At the r2SCAN meta-GGA level, Sc12Ni5Ga [Immm] shows a reflectance (450 nm) of 47 %, a reflectance (550 nm) of 54 %, a reflectance (633 nm) of 55 % and a reflectance (650 nm) of 55 %.

At the r2SCAN meta-GGA level, TlRa2Ca3Cu4O11 [Pmm2, #25] shows a mean Bader charge (Tl) of 1.40 e, a mean Bader charge (Ra) of 1.60 e, a mean Bader charge (Ca) of 1.58 e, a mean Bader charge (Cu) of 1.06 e and a mean Bader charge (O) of -1.24 e.

According to HSE06 hybrid DFT, a substitutional selenium impurity at the arsenic site (Se(As)) in calcium gallium arsenide Ca5Ga2As6 [Pbam, #55] (4h site at (0.16, 0.1, 0.5)) (remark: further charges may be stable) has a transition level above valence band (+1/-1) of 0.61 eV and a transition level below conduction band (+1/-1) of 0.09 eV.

According to r2SCAN meta-GGA, the molybdenum tin antimonide MoSnSb [Fddd, #70] has a plasma frequency of 2.98 eV, a rms Fermi velocity of 3.08 ×10⁵ m/s, a resistivity times mean free path of 19.0 ×10⁻¹⁶ Ω m², a lowest plasma frequency of 2.20 eV, a highest plasma frequency of 3.53 eV and a resistivity times mean free path along best axis of 14.4 ×10⁻¹⁶ Ω m².

According to HSE06 hybrid DFT, CoO(OH) [R3m] has a computed band gap of 4.1 eV.

At the r2SCAN meta-GGA level, intermetallic RuIr2Ga4 [I4/mmm, #139] shows a mean interband ε2 from 800 to 2500 nm of 37.

According to r2SCAN+U, MnSO4 (manganese sulphate) [Cmcm, #63] has a gap slope with pressure of 28.6 meV/GPa, a computed gap slope with log volume of -1.82 eV, a computed least direct gap slope with log volume of 1.47 eV, a log moment slope with log volume of 0.06 and a hydrostatic bulk modulus of 63.8 GPa.

According to optPBE-vdW, intermetallic LaIrSn3(100) surface [I4mm, #107] (11.9 Å slab) has a work function of 4.1 eV.

According to r2SCAN with HSE06 band edges, Cl vacancy in Ba2Ho(BO3)2Cl [P21/m] (remark: 4f levels left out) has a transition level above valence band (+1/0) of 4.07 eV, a transition level below conduction band (+1/0) of 1.74 eV, a transition level above valence band (0/-1) of 4.97 eV and a transition level below conduction band (0/-1) of 0.84 eV.

According to r2SCAN meta-GGA, intermetallic BaNiSn [Pnma, #62] has a states at the Fermi level per eV per atom of its element (Ba 5d) of 0.42, a states at the Fermi level per eV per atom of its element (Ni 3d) of 0.72, a states at the Fermi level per eV per atom of its element (Sn 5s) of 0.036 and a states at the Fermi level per eV per atom of its element (Sn 5p) of 0.68.

At the r2SCAN meta-GGA level, intermetallic Mg2Ag3Au4 [C2/m, #12] shows an absorption of a small sphere in water (400 to 700 nm) of 27 μm²/μm³ and an absorption of a small sphere in water (700 to 1350 nm) of 1.4 μm²/μm³.

According to DFT-LDA, AuPS2 [Cm, #8] has a computed band gap of 0.2 eV.